DFT results

MACE-MPA-0 (machine-learned potential) run on beta-SbO2 (C2/c) finished: unit cell volume = 332.1 Å³, number of atoms in the cell = 24
vdW-DF2 run on GaKSSe (R3m) finished: unit cell volume (hexagonal axes, 24 atoms) = 622.5 Å³
r2SCAN+D4 run on ZnTe4Cl4 (I-4) finished: unit cell volume (Z = 2) = 585.9 Å³
GGA-PBEsol run on PbSi5Ge6 (P3m1) finished: unit cell volume = 281.1 Å³, number of formula units Z = 1
GGA-PBEsol run on CrAl2 (P6/mmm) finished: unit cell volume (Z = 1) = 40.45 Å³, volume per atom = 13.48 Å³
AM05 run on vacancy-ordered double perovskite PbCs2Cl6 (Fm-3m) finished: unit cell volume (Z = 4) = 1249 Å³
MS2 run on NbTiCGe (R3m) finished: unit cell volume (hexagonal axes) = 166.0 Å³, number of formula units Z = 3
SevenNet-l3i5 (machine-learned potential) run on NiMn3Y2Si4 (P-4m2) finished: unit cell volume (10 atoms) = 155.8 Å³